DFT results

formula, symmetry, case, method, remark, total spin moment per cell [Bohr magnetons], maximum local spin moment [Bohr magnetons]
corundum-type In2S3, -, "sodium substitutional on indium (Na_In), substituted fraction x = 1/12", PBEsol, -, 2, 0.290
barite (BaSO4), -, "neutral sulfur vacancy (V_S), supercell size: 48 atoms", PBEsol, -, 6, 1.460
GaCd2AgS4, Pmn21, "titanium substitutional on gallium (Ti_Ga), substituted fraction x = 1/4", r²SCAN, -, 1, 0.803
Ru2BiLaO6, Imm2, "neutral oxygen vacancy (V_O) (site 3 of 3), supercell size: 30 atoms", HISS, -, 6, 1.018
W2SSe3, Pmm2, "antimony substitutional on selenium (Sb_Se) (site 1 of 3), substituted fraction x = 1/12", rVV10, doubtful, 0.193, 0.024
Cs4RhO4, C2/m, "N substituting for O, 1 in 16", PBEsol, -, 9, 1.348
BeHg2Te3, P3m1, "Ag substituting for Hg (site 2 of 4), 6.25% Ag", r²SCAN, "doubtful: the moment doesn't fit the electron count, so bands are partly filled on this k-mesh", 0.555, 0.059
FeCu3Se4, P-43m, "aluminum substitutional on iron (Al_Fe), substituted fraction x = 1/4", HSE06, -, 7, 3.375
KS, P-62m, "phosphorus substitutional on sulfur (P_S) (site 1 of 2), substituted fraction x = 1/18", r²SCAN, -, 0.999, 0.287
SrCsF3, R-3c, "neutral fluorine vacancy (V_F), supercell size: 30 atoms", r²SCAN+D3(BJ), -, 1, 0.039
majindeite (Mo3Mg2O8), -, "vanadium substitutional on molybdenum, substituted fraction x = 1/6", DSH, -, 1, 1.436
ZnBe3Te4, P-43m, "boron substitutional on beryllium (B_Be), with 8.33% boron", r²SCAN, -, 1, 0.314